{"formula": "cubic ZrCo4Pd", "sg": "#216", "xc": "r2SCAN", "⟨V_Bader⟩(Zr) [Å^3]": 12.7, "⟨V_Bader⟩(Co) [Å^3]": 12.2, "⟨V_Bader⟩(Pd) [Å^3]": 17.4}
{"formula": "triclinic CuV2O6", "sg": "#2", "case": "-0.5% uniaxial strain parallel to [001]", "xc": "PBEsol", "remark": "without LO-TO splitting", "maximum zone-center phonon frequency (no LO-TO splitting) [cm^-1]": 943}
{"formula": "trigonal Cu5S4", "sg": "#156", "xc": "r2SCAN", "ΔH_f [eV atom⁻¹]": -0.2}
{"formula": "tetragonal Cs4TlBr5", "sg": "#79", "xc": "DD-r2SCANH+SOC", "calculated E_gap [eV]": 6.1}
{"formula": "rhombohedral Li4ScNp3S8", "sg": "#166", "xc": "r2SCAN", "unsigned on-site spin magnetic moment (Np, w/ SOC) [Bohr magnetons]": 3.45, "net spin magnetisation including spin-orbit coupling [μB per formula unit]": 11.62}
{"formula": "Sb8Se9S3", "sg": "P-1", "case": "(001) surface, ending in 2 Se over 2 Sb and 2 Se, from the bulk band edges", "xc": "r2SCAN+rVV10", "E_vac − E_VBM [eV]": 5.3}
{"formula": "orthorhombic NiPd4Al", "sg": "#65", "case": "(110) surface plane, a half layer of Pd termination above Ni", "xc": "r2SCAN", "vacuum work function [eV]": 4.5}
{"formula": "NbMoFeRu3ZnSn", "sg": "P4/nmm", "case": "(001) surface", "xc": "PBEsol", "surface energy [J m⁻²]": 2.4}
{"formula": "rhombohedral KCa2Cd2As3", "sg": "#166", "xc": "SevenNet-l3i5 (machine-learned potential)", "softest optical mode frequency at q = 0 (negative if unstable) [cm^-1]": 34.49}
{"formula": "hexagonal KAuTe", "sg": "#194", "xc": "PBEsol", "ρ [g/cm³]": 6.557, "average nearest-neighbor distance [Å]": 3.008, "unit-cell edge length a [Å]": 4.666, "mean Au-site bond distance (CN = 3) [Å]": 2.694, "observed": "a = 4.646, c = 9.744 Å (InNi2 (filled NiAs) type)"}
{"formula": "monoclinic Cs3SmTb2Te6", "sg": "#12", "xc": "r2SCAN+rVV10", "ΔH_f [eV atom⁻¹]": -1.7}
{"formula": "tetragonal Fe8Sn", "sg": "#139", "xc": "r2SCAN", "mean atomic volume [Å³ per atom]": 13}